{"formula": "AgInTeSe", "sg": "R3m", "case": "(11-20) surface plane, terminated by AgInTeSe over AgInTeSe", "xc": "r2SCAN+rVV10", "γ_surf [J m-2]": 0.23}
{"formula": "Be2BPN4", "sg": "I-4", "case": "(112) surface plane", "xc": "DFT (r2SCAN)", "γ_surf [J m-2]": 2.89}
{"formula": "Cs4MgBi2", "sg": "P21/c", "case": "(10-1) surface plane", "xc": "DFT (r2SCAN)", "γ_surf [J m-2]": 0.21}
{"formula": "NiIrO4", "sg": "Cmmm", "case": "(010) surface plane, terminated by O over NiIrO2", "xc": "DFT (r2SCAN)", "γ_surf [J m-2]": 0.77}
{"formula": "Lu2Ni2O7", "sg": "Fd-3m", "case": "(111) surface, no spin", "xc": "r2SCAN+U", "remark": "may be polar", "γ_surf [J m-2]": 1.55}
{"formula": "Al5BO5", "sg": "P3", "case": "(0001) surface plane", "xc": "DFT (r2SCAN)", "remark": "may be polar", "γ_surf [J m-2]": 1.66}
{"formula": "Fe4Pd3Ni", "sg": "C2/m", "case": "(010) surface plane, 4.1 Å thick film", "xc": "hybrid DFT (HSE06)", "remark": "doubtful: it includes the strain energy of another functional's geometry", "γ_surf [J m-2]": 1.69}
{"formula": "TiV5", "sg": "C2/m", "case": "(101) surface plane", "xc": "DFT (r2SCAN)", "γ_surf [J m-2]": 2.18}
{"formula": "AlSb", "sg": "F-43m", "case": "(211) surface", "xc": "r2SCAN+rVV10", "remark": "may be polar", "γ_surf [J m-2]": 1.02}
{"formula": "Sr3YO4", "sg": "I4/mmm", "case": "(111) surface plane", "xc": "DFT (r2SCAN)", "γ_surf [J m-2]": 0.53}
{"formula": "TaMn3", "sg": "Fm-3m", "case": "(331) surface plane", "xc": "DFT (r2SCAN)", "γ_surf [J m-2]": 2.08}
{"formula": "Ti5In4Ga", "sg": "P4/mmm", "case": "(110) surface, 8.3 Å film", "xc": "SevenNet-0 (machine-learned potential)", "γ_surf [J m-2]": 1.29}